{"compound": "Sc7AsS5(001) slab", "space_group": "Cmcm", "system": "terminated by Sc over S", "method": "r²SCAN", "work function φ [eV]": 3.14}
{"compound": "AgIn2SbTe2", "space_group": "Cmc21", "system": "Dy on Ag's site", "method": "r²SCAN+rVV10 with HSE06 band edges", "remark": "further charges may be stable", "zero-phonon line for hole capture in charge state 0 [eV]": 0.28, "relaxation energy for hole capture in charge state 0 [eV]": 0.18, "avg. phonon energy (h⁺ capture at q = 0) [meV]": 9, "lower bound on the Huang–Rhys factor S for hole capture in charge state 0": 19.3, "crossing-point barrier for nonradiative multiphonon hole capture by the center in charge state 0 [eV]": 0.01}